Computed values

Within AM05, orthorhombic Ge1 O3 Sn1 in Amm2 is found to have a cell volume of 137.8 Å³ and a number of formula units Z of 2.